BaCuO6Te2 (C2/c) by hybrid DFT (HSE06) -> theoretical minimum vertical gap between the valence and conduction bands 3.91 eV, theoretical electronic band gap E_g with SOC included 3.90 eV
TlIn2PaCl8 (P2/m) by hybrid DFT (HSE06) -> theoretical electronic band gap 1.82 eV
Mg2Pd8Si (Immm) by DFT (r2SCAN) -> reflectivity (450 nm) 55 %, reflectivity (550 nm) 61 %, reflectivity (633 nm) 62 %, reflectivity (650 nm) 62 %
wurtz-kesterite Li2Se4SnZn, hole transport by r²SCAN + spin-orbit coupling -> S at carrier concentration 1e+18 cm⁻³ and T = 900 K 690 uV/K, S at carrier concentration 1e+19 cm⁻³ and T = 900 K 492 uV/K, S at carrier concentration 1e+20 cm⁻³ and T = 900 K 298 uV/K, S at carrier concentration 1e+21 cm⁻³ and T = 900 K 120 uV/K
gadolinium titanate (Gd2Ti2O7) (C2/m) by DFT (r2SCAN) -> 5d orbital population per Gd atom (occupied states) 1.1, centroid of the occupied Gd 5d PDOS (E_VBM = 0) -2.36 eV, 4f orbital population per Gd atom (occupied states) 7.1, centroid of the occupied Gd 4f PDOS (E_VBM = 0) -1.89 eV, 3d orbital population per Ti atom (occupied states) 2.0, centroid of the occupied Ti 3d PDOS (E_VBM = 0) -2.52 eV
Na2PbVCl6 (R3) by r²SCAN+U+rVV10 shifted to the HSE06 gap -> static refractive index n(0) 1.83, electronic dielectric constant 3.34, refractive index at a wavelength of 589 nm 1.87, Δn(λ → ∞) 0.004, optical birefringence at 589 nm 0.002, ν_d 25
AgAu4Cu5 (Pmmm) by DFT (r2SCAN) -> zz component of the Ag electric-field-gradient tensor in its principal axis system -2.44 ×10²¹ V/m², η_Q(Ag) 0.04
Ag5CuSe4 (Immm) by DFT (r2SCAN) -> DOS at the Fermi level 0.42 per eV per atom
Ti3Pd5 (P4/mmm), at 15 GPa by MEAM (force field) -> volume per atom 14.1 Å3/atom
CeFrO8S2 (P-3) by r²SCAN+U -> energy above the convex hull 0.0 meV atom⁻¹, ρ 3.97 g cm⁻³
BrCdLiS (P3m1) by r²SCAN+rVV10 -> first-neighbor distance r(Li–S) 2.39 angstrom, first-neighbor distance r(Cd–S) 2.49 angstrom, first-neighbor distance r(Li–Br) 2.55 angstrom
In2Te3 (P61) by r²SCAN+rVV10 shifted to the HSE06 gap -> static refractive index n(0) 3.00, electronic dielectric constant 9.00, refractive index at a wavelength of 589 nm 3.78, Δn(λ → ∞) 0.168, optical birefringence at 589 nm 0.413, photon energy at which the direct absorption coefficient reaches 1 μm⁻¹ 1.85 eV
Sr2RhZn5 (I4mm) by DFT (r2SCAN) -> N_4d(E_F) of Sr in states/(eV·Sr atom) 0.83, N_4d(E_F) of Rh in states/(eV·Rh atom) 0.51, N_3d(E_F) of Zn in states/(eV·Zn atom) 0.009
AgEu (Pnma) by DFT (r2SCAN) -> B_0 36 GPa
Ge3S8Sn (C2/m) by r²SCAN+D3(BJ) -> lowest zone-center optical phonon frequency (negative if imaginary) 28.94 cm⁻¹
monoclinic zirconium(IV) oxide, Ag dopant on a Zr site (Ag_{Zr}) by r²SCAN with HSE06 band edges -> unpaired electron count at charge +1 0.00, unpaired electron count at charge 0 1, unpaired electron count at charge -1 0.00, unpaired electron count at charge -2 1, unpaired electron count at charge -3 0.00
Hf2N3Sr (P-3m1) by DFT (PBEsol) -> ρ 10.35 g cm⁻³, energy above the convex hull of competing phases -19 meV atom⁻¹, total DOS at the Fermi energy 0.20 per eV per atom
C3Fe2Y2 (C2/m) by DFT (r2SCAN) -> first-step mass gain due to Al uptake 3.3 %
Cu2NbGe (P4/mmm) by DFT (r2SCAN) -> zz component of the Cu electric-field-gradient tensor in its principal axis system -3.67 ×10²¹ V/m², η_Q(Cu) 0.57, absolute value of the nuclear quadrupole coupling constant of copper 19.5 MHz, highest nuclear quadrupole resonance frequency of copper 10.3 MHz, zz component of the Nb electric-field-gradient tensor in its principal axis system -4.11 ×10²¹ V/m², η_Q(Nb) 0.00
gallium mononitride (GaN), P dopant on a N site neighboring a Ga self-interstitial (P_{N}–Ga_{i}) by DFT (r2SCAN) -> charge-state transition level (3+/+) referenced to the VBM 1.39 eV
Rb3AsS4 (I-43m) by DFT (LDA) -> CBM effective mass 0.70 m₀
O6Sn5 (P21/c), electron carriers by r²SCAN + spin-orbit coupling -> S at carrier concentration 1e+18 cm⁻³ and T = 300 K -512 uV/K, S at carrier concentration 1e+19 cm⁻³ and T = 300 K -316 uV/K, S at carrier concentration 1e+20 cm⁻³ and T = 300 K -137 uV/K, S at carrier concentration 1e+21 cm⁻³ and T = 300 K -39 uV/K
Br6ClSeTa3 (P3m1) by r²SCAN+rVV10 -> ab-plane hole mass 8.0 m₀, hole effective mass along the c axis 7.7 m₀
AgCuHgSe4Si (I-4), excess electron self-trapped as a small polaron by DFT (r2SCAN) (remark: no self-trapped carrier was found) -> polaron self-trapping energy 0.00 eV
Mg2Sc2Tc (I4/mmm) by DFT (r2SCAN) -> zz component of the Sc electric-field-gradient tensor in its principal axis system 1.98 ×10²¹ V/m², η_Q(Sc) 0.00, absolute value of the nuclear quadrupole coupling constant of scandium 10.6 MHz, highest nuclear quadrupole resonance frequency of scandium 2.26 MHz, zz component of the Mg electric-field-gradient tensor in its principal axis system -0.32 ×10²¹ V/m², η_Q(Mg) 0.00
HfTiGe (P-62m) by DFT (r2SCAN) -> reflectivity (450 nm) 38 %, reflectivity (550 nm) 52 %, reflectivity (633 nm) 55 %, reflectivity (650 nm) 55 %
S2Sc2Se (Immm), +2% strain along the [001] axis, no transverse cell relaxation by DFT (LDA) -> theoretical smallest direct gap 1.442 eV
As3SeSn4 (C2/m) by r²SCAN+rVV10 -> mean Sn Bader volume 21.9 Å³, mean As Bader volume 25.8 Å³, mean Se Bader volume 27.8 Å³
PSe4Sm (P-1) by r²SCAN+rVV10 (remark: 4f levels left out) -> energy above the convex hull 0.0 meV atom⁻¹, ρ 4.99 g cm⁻³
CsKSe (F-43m) by PBEsol+D3 -> directionally averaged hole effective mass (harmonic mean) 2.156 m₀
CoLa2NZn (P4/mmm) by DFT (r2SCAN) -> zz component of the La electric-field-gradient tensor in its principal axis system -24.5 ×10²¹ V/m², η_Q(La) 0.04, absolute value of the nuclear quadrupole coupling constant of lanthanum 122 MHz, highest nuclear quadrupole resonance frequency of lanthanum 26.2 MHz, zz component of the Co electric-field-gradient tensor in its principal axis system -8.29 ×10²¹ V/m², η_Q(Co) 0.00
C7H16N2O4 (P21) by r²SCAN+rVV10 -> 2p orbital population per C atom (occupied states) 2.6, centroid of the occupied C 2p PDOS (E_VBM = 0) -4.78 eV, 1s orbital population per H atom (occupied states) 0.6, centroid of the occupied H 1s PDOS (E_VBM = 0) -5.44 eV, 2p orbital population per O atom (occupied states) 4.7, centroid of the occupied O 2p PDOS (E_VBM = 0) -2.68 eV